We ran r2SCAN+rVV10 on monoclinic AgAuSb4 (P21/c, No. 14) and found that its unit cell volume is 302.4 Å³, its number of formula units Z is 2 and its volume per atom is 25.20 Å³.
We ran OFR2 on CuSi (Immm) and found that its cell volume V (8 atoms) is 109.9 Å³.
When orthorhombic O3PdSr2 (Immm, No. 71) is calculated with DFT (r2SCAN), the unit cell volume (12 atoms) is 181.8 Å³.
When trigonal CF2Y2 (P-3m1, No. 164) is calculated with DFT (PBE), the unit cell volume (Z = 1) is 75.10 Å³.
When dolomite-type SrSn(BO3)2 (R-3) is calculated with hybrid DFT (HSE06), the volume of the conventional unit cell (hexagonal axes) is 357.6 Å³ and the number of atoms in the cell is 30.
When Ge3P4 (P-43m) is calculated with DFT (r2SCAN), the unit-cell volume (7 atoms) is 142.7 Å³ and the volume per atom is 20.39 Å³.
We ran DFT (r2SCAN) on triclinic As4B2GaIn (P1, No. 1) and found that its unit cell volume is 459.9 Å³ and its number of formula units Z is 3.
We ran r2SCANh on tetragonal CaLi2S4Si (I-42m, No. 121) and found that its cell volume V is 308.6 Å³ and its number of atoms in the cell is 16.
We ran DFT (PBEsol) on L21 Cu2InZr and found that its unit cell volume is 255.2 Å³ and its number of atoms in the cell is 16.
When KMgZn3AsO3 (Amm2) is calculated with DFT (PBE), the unit-cell volume is 312.1 Å³ and the number of formula units Z is 2.
We ran DFT (r2SCAN) on Al2Co (P4/mmm) and found that its unit cell volume is 43.75 Å³ and its number of atoms in the cell is 3.
We ran PET-OMAD-S (machine-learned potential) on Be2Sn2P3Bi (C2) and found that its conventional cell volume is 346.4 Å³ and its number of formula units Z is 2.
We ran DFT-LDA on trigonal C5GeSn6 (P3m1, No. 156) and found that its unit cell volume is 204.0 Å³ and its number of formula units Z is 1.
When orthorhombic CdS2Zn (Pmc21, No. 26) is calculated with Stillinger-Weber (force field), the unit cell volume is 177.4 Å³ and the number of formula units Z is 2.
When RbPbCl3 (I4/mcm) is calculated with SG4, the unit cell volume (20 atoms) is 674.6 Å³.
We ran r2SCAN+U on BaMnFeF7 (C2/c) and found that its cell volume (80 atoms) is 1081 Å³ and its volume per atom is 13.51 Å³.